First-principles data

## SrGaAs in #62
r²SCAN+SOC results
remark: The undoped crystal's own electrons and holes change the coefficient by 10 μV/K or more up to 10²⁰ per cm³ at 300 K, up to 10²⁰ at 600 K and up to 10²⁰ at 900 K, and the second set's often at heavier doping and lower temperature too. Those values hang on the overlap, and on giving electrons and holes the same relaxation time. r2SCAN can close a real gap. HSE06 gives these bands no gap
intrinsic electrical conductivity in the a direction divided by the relaxation time at 300 K: 5.6 ×10¹⁸ per Ω m s
intrinsic electrical conductivity in the a direction divided by the relaxation time at 600 K: 8.3 ×10¹⁸ per Ω m s
intrinsic electrical conductivity in the a direction divided by the relaxation time at 900 K: 12 ×10¹⁸ per Ω m s
b-axis electrical conductivity per relaxation time σ/τ of the undoped material at 300 K: 30 ×10¹⁸ per Ω m s
b-axis electrical conductivity per relaxation time σ/τ of the undoped material at 600 K: 39 ×10¹⁸ per Ω m s
b-axis electrical conductivity per relaxation time σ/τ of the undoped material at 900 K: 54 ×10¹⁸ per Ω m s